Task: estimate the r2SCAN result for Na3TcO4 (Pmn21).
Answer: magnetic moment 0.00 μB/formula unit